First-principles data

Ba(NH3)(BH4)2 in Pnma was studied in r2SCAN, where its avg. on-site spring constant k of Ba equals 73 N/m, its avg. on-site spring constant k of B equals 499 N/m, its avg. on-site spring constant k of N equals 801 N/m and its avg. on-site spring constant k of H equals 176 N/m.
Within r2SCAN, Y12Co5Ga in Immm is found to have an Y 4d electron count per atom (filled states) of 2.1, an occupied Y 4d band center relative to the Fermi level of -1.44 eV, a Co 3d electron count per atom (filled states) of 7.9, an occupied Co 3d band center relative to the Fermi level of -1.92 eV, a Ga 4s electron count per atom (filled states) of 1.2 and an occupied Ga 4s band center relative to the Fermi level of -5.94 eV.
Within LDA, the neutral Se vacancy (V(Se)) (site 5 of 5) in ZrTa2Pt2Se10 in P-3m1 (45 atoms per supercell, pure elements as reference) (remark: doubtful: it includes the strain energy of another functional's geometry) is found to have a defect formation energy of 2.2 eV.
an ordered Mg0.75Cd0.25Te(100) slab in P-43m (terminated by a half layer of Mg over 2 Te, from the bulk band edges) was studied in HSE06, where its surface EA equals 4.5 eV.
The neutral Cs vacancy (V(Cs)) in CsMg4As3 in P4/mmm (32 atoms per supercell, pure elements as reference) was studied in LAK (remark: doubtful: it includes the strain energy of another functional's geometry), where its defect formation energy equals 3.3 eV.
Within HSE06, a disordered solid solution of La0.75Y1.25O3 in Ia-3 is found to have a calculated energy gap of 5.2 eV.
Within r2SCAN, CaPdGa2Si in Cmcm is found to have an unsigned quadrupole coupling constant (QCC) of Pd of 94.5 MHz, a max. NQR freq. (Pd) of 28.0 MHz, a principal component of the electric field gradient at the gallium site of 2.11 ×10²¹ V/m², an electric field gradient asymmetry η at the gallium nucleus of 0.29, an unsigned quadrupole coupling constant (QCC) of Ga of 8.74 MHz and a max. NQR freq. (Ga) of 4.43 MHz.
Tl2Ra2Cu2HgO8 in I4mm was studied in r2SCAN shifted to the HSE06 gap, where its refractive index perpendicular to the c axis at 589 nm equals 2.70 and its RI at 589 nm (along c) equals 2.20.
Within EAM (force field), Zr8CoNi3 in P422 is found to have a Hill-averaged shear modulus G_H of 36.17 GPa, a modulus of elasticity (Hill average) of 98.93 GPa, a highest zone-center phonon frequency of the computed cell of 263.8 1/cm, a mixing energy relative to Zr2Co and Zr2Ni in the I4/mcm structure of 0.394 meV atom⁻¹, a Hill-averaged Poisson ratio of 0.368 and a polycrystalline longitudinal elastic wave velocity v_l of 4.810 km/s.
Within PBEsol + SOC, CaAu in Cmcm is found to have a phonon energy ħω below which 50% of the resistivity ρ(77 K) arises of 7.4 meV.
Within HSE06+D3, ordered GaTe0.25S0.75 in Pm (under +1.12% shear between [100] and [010]) is found to have a calculated smallest direct gap of 2.016 eV, a directionally averaged hole effective mass (harmonic mean) of 0.493 m₀, an energy difference ΔE with respect to the unstrained lattice of 0.354 meV atom⁻¹ and a shear component of the stress tensor of 0.404 GPa.
Within r2SCAN, Ca2IrAgC in P4/mmm is found to have a PDOS(E_F) of calcium 3d orbitals per eV per atom of Ca of 0.28, a PDOS(E_F) of iridium 5d orbitals per eV per atom of Ir of 0.32, a PDOS(E_F) of silver 4d orbitals per eV per atom of Ag of 0.018 and a PDOS(E_F) of carbon 2p orbitals per eV per atom of C of 0.22.
Na2RaFeV2O8 in C2/m was studied in r2SCAN+U, where its CBM effective mass equals 3.50 m₀.
Within r2SCAN, Ce3Si2 in P4/mbm is found to have a ρλ product along the least favorable axis of 56.3 ×10⁻¹⁶ Ω m² and a current spin polarisation P of 1 %.
wurtz-stannite Ag2CdGeS4 was studied in r2SCAN+rVV10, where its crystallographic density D_x equals 4.86 g/cm3, its decomposition energy ΔE_d (compound minus competing phases) equals -9 meV atom⁻¹ and its cohesion energy equals 3.43 eV/atom. Experiment gives it a density of 4.8334 g/cm³ (orthorhombic, Pmn2_1, X-ray density).
Within r2SCAN, NbReSi in P-62m is found to have a σ_abs/V for a small spherical nanoparticle in water at λ = 400–700 nm of 7.9 μm²/μm³ and a σ_abs/V for a small spherical nanoparticle in water at λ = 700–1350 nm of 4.6 μm²/μm³.
Within r2SCAN, MgPt9Zn2 in P4/mmm is found to have a principal component of the electric field gradient at the magnesium site of 0.00 ×10²¹ V/m² and a principal component of the electric field gradient at the zinc site of 0.00 ×10²¹ V/m².
Within r2SCAN, RuRhP in F-43m is found to have an ε_2 at 3 eV excluding the intraband (Drude) term of 7.7 and an ε_2 at 5 eV excluding the intraband (Drude) term of 7.8.
Within r2SCAN, BaTi(PO4)2 in P-3m1 is found to have an electron effective mass for density of states calculations of 2.1 m₀, an effective density of states for electrons at T = 300 K of 7.8e+19 cm⁻³, an energy of the next conduction band above the lowest one of 0.22 eV, a hole effective mass of 3.6 m₀, a valence-band density-of-states effective mass of 16 m₀ and an effective density of states in the valence band at 300 K of 1.6e+21 cm⁻³.
Within r2SCAN, HfCuSn in F-43m (in the HfIrSn lattice) is found to have a DOS within ~0.2 eV of E_F of 0.510 states/eV per atom, a mean Fermi speed of 5.659 10⁵ m/s, a directionally averaged bare plasma frequency of 4.542 eV and a mean ρ_0 × λ over crystal directions of 13.69 10⁻¹⁶ Ω m².
Within r2SCAN+U, NaV2Cl6 in C2/m is found to have a magnetic moment per atom of 0.6 μB/atom.
Ba2CaPd4In3 in P-4m2 was studied in r2SCAN, where its DOS at the Fermi level equals 0.61 per eV per atom.
RaInIO6 in P312 was studied in r2SCAN, where its calculated energy gap equals 2.8 eV.
Ba5SrS6 in C2/m was studied in r2SCAN+rVV10, where its elastic stiffness constant C11 equals 82.4 GPa, its elastic stiffness constant C12 equals 26.0 GPa, its elastic stiffness constant C13 equals 34.5 GPa, its elastic stiffness constant C22 equals 82.3 GPa, its elastic stiffness constant C23 equals 34.5 GPa and its elastic stiffness constant C33 equals 73.7 GPa.